Crystal	Symmetry	Case	Theory	Remark	Result
AgCuSr2	R3m	-	r2SCAN+rVV10	-	atomic volume 33.3 A^3/atom
BaCa3Se4	I4/mmm	-	PBEsol+D3	doubtful: it includes the strain energy of another functional's geometry	energy relative to the ordered P4/mmm structure 4.343 meV per atom
BaZnTe2O7	Ama2	at 2.5 GPa	r²SCAN	-	minimum optical phonon frequency ω_min at the Γ point (imaginary modes negative) 62.72 cm-1; ε∞ (isotropic average) 4.029; direction-averaged n(0) 2.007
NbGa2	I41/amd	-	r²SCAN	-	colour parameter L* 76; CIELAB a* 1; b* 9; CIE 1976 a,b chroma 9
W2ScC3	P6_3/mmc	-	r2SCAN with the coupling to phonons	-	γ (r2SCAN) 8.89 mJ/(mol K²)
Cr2AlKO8	P-3m1	-	r²SCAN	-	electron occupation of the 2p subshell per oxygen atom 4.8; VBM-referenced center of mass of the occupied O 2p partial DOS -2.48 eV
Ta3As	Pm-3n	using the V3As cell parameters	HSEsol	-	minimum optical phonon frequency ω_min at the Γ point (imaginary modes negative) 167.2 cm-1
tin zinc oxide glass (Sn0.51Zn0.49O1.51)	-	-	r2SCAN with HSE06's shift	a learned potential made the glass	refractive index at a wavelength of 633 nm 2.060
In0.3125Ga0.6875N/In0.1875Ga0.8125N on In0.3125Ga0.6875N(0001)	-	-	HSE06+SOC	-	conduction band discontinuity ΔEc (positive if higher in In0.1875Ga0.8125N) 0.239 eV; calculated band gap Eg of In0.3125Ga0.6875N 1.98 eV; calculated band gap Eg of In0.1875Ga0.8125N 2.33 eV
Sr2CuAu2	C2/m	-	r²SCAN	-	calculated band-gap energy (incl. SOC) 0.00 eV
TaSn2	Fddd	(010) surface, ending in Sn over Ta2Sn2	r²SCAN	-	vacuum work function 4.12 eV
NiZrP2	P4/nmm	-	r²SCAN	-	modulus of the nickel nuclear quadrupole coupling e²Qq/h 10.9 MHz; highest nuclear quadrupole resonance frequency of nickel 5.45 MHz
AlMn5Ti4	P4/m	-	r2SCAN+Gutzwiller	-	m*/m_band (Gutzwiller approximation) 1.18; Gutzwiller rms local moment √⟨m_z²⟩ at the most magnetic site 1.82 μ_B
CeTiF6	Immm	-	HSE06	-	max abs(m) in Ce atomic spheres 0.94 μ_B; max abs(m) in Ti atomic spheres 0.73 μ_B
Ir2Pr2Li	Immm	-	PBEsol	-	heat of formation -0.44 eV/atom
hexagonal lithium peroxide	-	-	LDA	-	minimum optical phonon frequency ω_min at the Γ point (imaginary modes negative) 136.6 cm-1; ε∞ (isotropic average) 3.186; direction-averaged n(0) 1.785; birefringence Δn (ne − no) 0.354
Ga3InAsSb3	Pm	germanium at the antimony position (site 2 of 3), 1 of 12 replaced	SevenNet-0 (machine-learned potential)	-	ΔE_sub 0.31 eV
Ga3ZnGd2	Cm	-	r²SCAN	-	average partial charge on gadolinium by Bader partitioning 1.36 e; average partial charge on zinc by Bader partitioning -0.49 e; average partial charge on gallium by Bader partitioning -0.74 e
C4H10F4GeS2	P21/c	at 1.5 GPa	HSE06+D3(BJ)	doubtful	CBM effective mass 2.92 m_e
AgNbSe2	P63/mmc	-	r²SCAN	-	atomic volume 21.8 A^3/atom
RbNaAl2Cl8	R-3	-	r2SCAN+rVV10	-	average Bader volume of Rb 28.9 Å³; average Bader volume of Na 9.4 Å³; average Bader volume of Al 4.5 Å³; average Bader volume of Cl 33.7 Å³
PtLaCa2Sr	P4/mmm	neutral lanthanum monovacancy, La-rich chemical potentials	r²SCAN	-	ΔEf without atomic relaxation 2.37 eV
P63/mmc PdTe(10-10) on P-4m2 AlInAs2(112) [zincblende (110)]	-	-	r2SCAN+rVV10	-	shortest film–substrate distance 2.57 Å; dipole-induced potential shift at the interface 0.13 eV
Ag2KPTe4	I-42m	-	PBEsol	without LO-TO splitting	highest Γ-point phonon frequency 329 cm-1
indium(I) selenide	P-3m1	-	WC	doubtful: it includes the strain energy of another functional's geometry	total energy with respect to the Pnnm structure -75.00 meV per atom
IrY2Ge2	P4/mbm	-	r²SCAN	-	unscreened free-electron (Drude) plasma energy 3.19 eV; unscreened plasma energy (minimum over polarisation directions) 3.11 eV; lowest plasmon excitation energy 16.52 eV; opaque-surface solar absorptance α_sol 55 %; VLT (10 nm film) 30 %; spectral width of the hyperbolic regime 0.00 eV
Sc4Ru2Zn	R-3m	-	r²SCAN	-	spectral width of the hyperbolic regime 0.00 eV; avg. Im ε_inter for λ from 800 to 2500 nm 29
Pt2TiMgSb2	I-42d	-	r²SCAN	-	bulk elastic modulus 127 GPa
AlBN2	P3m1	-	PET-OMat-S (machine-learned potential)	-	atomic volume 8.4 A^3/atom
AuMn4S8	F-43m	-	r²SCAN	-	elastic constant C11 88.2 GPa; elastic constant C12 54.8 GPa; elastic constant C44 34.0 GPa
Fe3MnTi2	R-3m	-	r²SCAN	-	absorption cross section per particle volume (C_abs/V) for a small sphere immersed in water, 400 to 700 nm 13 μm²/μm³; absorption cross section per particle volume (C_abs/V) for a small sphere immersed in water, 700 to 1350 nm 3.6 μm²/μm³
Pt2BiO4	I4_1/a	-	r²SCAN	-	elastic constant C11 207 GPa; elastic constant C12 149 GPa; elastic constant C13 124 GPa; elastic constant C33 295 GPa; elastic constant C44 65.1 GPa; elastic constant C66 77.0 GPa